First-principles data

Q: What does r2SCAN give for CuCrHfSe₄ (Imma, #74)?
A: The cell volume V is 607.9 Å³, the number of formula units Z is 4 and the volume per atom is 21.71 Å³.

Q: What does r2SCAN give for ZrCdAg₂ (I-4m2, #119)?
A: The cell volume V is 151.7 Å³ and the number of atoms in the cell is 8.

Q: What does HSE06+D3 give for Be2TeSe (I-42d)?
A: The cell volume V is 299.0 Å³, the number of formula units Z is 4 and the volume per atom is 18.69 Å³.

Task: estimate the HSE06+D3 result for Li2(NH2)Br (Pm).
Answer: cell volume V 71.22 Å³ and number of atoms in the cell 6

Q: What does EAM (force field) give for Ti₂CoAl (I4/mmm, #139) (remark: doubtful: it relaxed to a cell whose proportions differ from the given one's by over 8%)?
A: The cell volume V is 252.0 Å³ and the number of atoms in the cell is 16.

Task: estimate the PBE result for Ba₂Si₃ (Imm2, #44).
Answer: cell volume V (Z = 2) 307.1 Å³ and volume per atom 30.71 Å³

Task: estimate the r²SCAN+U result for V₂Tc₂O₉ (C2/m, #12).
Answer: cell volume V (26 atoms) 347.6 Å³

Q: What does r2SCAN give for CaRe₂Ge₂ (I4/mmm, #139)?
A: The cell volume V (10 atoms) is 181.7 Å³.

Q: What does Stillinger-Weber (force field) give for HgCdSeTe (Pmm2, #25)?
A: The cell volume V is 123.1 Å³ and the number of formula units Z is 1.

Q: What does r²SCAN+rVV10 give for KNi₂BeAs (I4/mmm, #139)?
A: The cell volume V is 374.4 Å³ and the number of formula units Z is 4.

Q: What does PBEsol give for Y₂InGaAl₃N₇ (Cm, #8)?
A: The cell volume V is 366.5 Å³ and the number of atoms in the cell is 28.

Q: What does r2SCAN give for Ti₂RuNiSi₂ (P2₁/m, #11)?
A: The cell volume V is 164.4 Å³ and the number of atoms in the cell is 12.

Q: What does PBEsol give for Sc₂Cu₂S₂TeSe (Cm, #8)?
A: The cell volume V (16 atoms) is 319.7 Å³.

Q: What does PBEsol give for lithium persulfide (F-43m, #216)?
A: The cell volume V is 160.5 Å³ and the number of atoms in the cell is 8.

Q: What does MACE-MPA-0 (machine-learned potential) give for CeNiGe₃ (Fmm2, #42)?
A: The cell volume V is 369.2 Å³ and the number of atoms in the cell is 20.

Q: What does r2SCAN give for Ca₃Pd₂Ga₂ (Pbcm, #57)?
A: The cell volume V is 630.8 Å³, the number of atoms in the cell is 28 and the volume per atom is 22.53 Å³.

Q: What does PBEsol give for C15 HfNi₂?
A: The cell volume V is 319.2 Å³ and the number of atoms in the cell is 24.

Q: What does r²SCAN+rVV10 give for CmPS₃ (P2₁/c, #14)?
A: The cell volume V is 836.0 Å³ and the number of atoms in the cell is 40.

Task: estimate the PBEsol+D3(BJ) result for CsRbInBr₅ (Pmmm, #47).
Answer: cell volume V (8 atoms) 290.4 Å³

Q: What does PBEsol give for LaCuAs (P6₃/mmc, #194)?
A: The cell volume V (6 atoms) is 124.4 Å³.

Q: What does HSE06 give for AuIn₂ (Fm-3m, #225)?
A: The cell volume V (12 atoms) is 285.4 Å³.

Q: What does r²SCAN+rVV10 give for Ca₆Ga₂As₂Se₅ (P6₃/mmc, #194)?
A: The cell volume V is 740.1 Å³ and the number of atoms in the cell is 30.

Task: estimate the PET-OMat-S (machine-learned potential) result for Hg₃NBr₃ (Pm, #6).
Answer: cell volume V (7 atoms) 203.0 Å³ and volume per atom 29.01 Å³

Task: estimate the r2SCAN result for SrTl2Sn3 (Cmmm).
Answer: cell volume V (Z = 2) 355.4 Å³

Q: What does SevenNet-0 (machine-learned potential) give for SrIrRu (Imma)?
A: The cell volume V (Z = 4) is 234.2 Å³.

Task: estimate the LDA result for GeGa₂Se₄ (R-3m, #166).
Answer: cell volume V (hexagonal axes) 451.3 Å³ and number of formula units Z 3

Task: estimate the PBEsol result for BaPbHfZrO₆ (Pmmm, #47).
Answer: cell volume V (10 atoms) 142.8 Å³ and volume per atom 14.28 Å³

Q: What does PBEsol give for V₂Fe₄BeZn (R-3m, #166)?
A: The cell volume V (hexagonal axes, 24 atoms) is 255.4 Å³ and the volume per atom is 10.64 Å³.

Q: What does r2SCAN give for V₃Ag₂ (I4/mmm, #139)?
A: The cell volume V is 148.8 Å³ and the number of atoms in the cell is 10.

Task: estimate the PBEsol result for GaAlInP3 (P1).
Answer: cell volume V (Z = 4) 524.8 Å³

Q: What does PBEsol give for Na2Te (Fm-3m)?
A: The cell volume V is 381.8 Å³, the number of formula units Z is 4 and the volume per atom is 31.82 Å³.

Task: estimate the PBEsol result for Ag₃CdHg₂P₃S₁₂ (C2, #5).
Answer: cell volume V 987.2 Å³ and number of formula units Z 2